PBE predicts that KLiAlF5 (space group Cmcm) has a total magnetic moment per formula unit of 0.00 μB.